TaNiP [P63/mmc] / PET-OMat-S (machine-learned potential) / unit-cell volume 81.13 Å³ / number of atoms in the cell 6
In5AlN6 [P31m] / PBEsol / conventional cell volume (Z = 1) 174.0 Å³
NaO [P-62m] / LDA / cell volume V 137.3 Å³ / number of atoms in the cell 12 / volume per atom 11.44 Å³
GeHf5N8 [Pm] / PBE / cell volume V (Z = 1) 219.5 Å³
YAgS2 [C2/m] / PBEsol / cell volume V 356.3 Å³ / number of atoms in the cell 16
Li3MoO3F3 [R3] / PET-MAD-S 1.6+D3(BJ) (machine-learned potential) / volume of the unit cell (hexagonal axes) 300.1 Å³ / number of atoms in the cell 30 / volume per atom 10.00 Å³
Pd5Cd [C2/m] / r2SCAN / cell volume V 186.4 Å³ / number of atoms in the cell 12 / volume per atom 15.53 Å³
Ca2Pb3O8 [C2/m] / r2SCAN / conventional cell volume 396.8 Å³ / number of atoms in the cell 26
Y3AgCuAuTe6 [P3] / r2SCAN / unit cell volume 363.6 Å³ / number of formula units Z 1
Fe3PtPd [P4mm] / PBEsol / unit cell volume 128.9 Å³ / number of formula units Z 2
cubic SrTiO3 [Pm-3m] / HSE06 / cell volume V 59.22 Å³ / number of atoms in the cell 5
ScPd2Al3 [P6/mmm] / r2SCAN / unit-cell volume 99.54 Å³ / number of atoms in the cell 6
ordered Cd0.2Hg0.6Zn0.2Te [R3m] / PBEsol / volume of the conventional unit cell (hexagonal axes) 993.2 Å³ / number of atoms in the cell 30 / volume per atom 33.11 Å³
ferberite (FeWO4) / WC / volume of the unit cell (12 atoms) 129.9 Å³ / volume per atom 10.82 Å³
Al3BN2As2 [Cm] / SG4 / cell volume V (16 atoms) 220.8 Å³ / volume per atom 13.80 Å³
Ba2ZrPbO6 [P4/mmm] / PBE / volume of the conventional unit cell 157.7 Å³ / number of atoms in the cell 10
SmTiGe [I4/mmm] / r2SCAN (remark: doubtful: the cell isn't fully relaxed) / unit cell volume (Z = 4) 272.6 Å³ / volume per atom 22.72 Å³
Hf2PdSi2 [Immm] / SevenNet-0 (machine-learned potential) / unit-cell volume 167.1 Å³ / number of atoms in the cell 10
Ba2BiTaO6 [P4/mmm] / CHGNet 0.3.0 (machine-learned potential) / unit-cell volume (Z = 1) 164.2 Å³ / volume per atom 16.42 Å³
TiCo6Al5 [Cmmm] / r2SCAN / cell volume (Z = 2) 280.6 Å³ / volume per atom 11.69 Å³
ordered In0.6Ga0.4Sb0.2As0.8 [Cm] / r2SCAN / unit cell volume 545.5 Å³ / number of atoms in the cell 20
CuRh2Te4 [C2/m] / r2SCAN+rVV10 / cell volume V 308.4 Å³ / number of atoms in the cell 14
CuAu-I-type MnPd / r2SCAN (remark: not the ground state) / volume of the unit cell 30.09 Å³ / number of formula units Z 1 / volume per atom 15.05 Å³
Rb3UPu2Te6 [C2/m] / r2SCAN+rVV10 / unit cell volume 930.0 Å³ / number of atoms in the cell 24 / volume per atom 38.75 Å³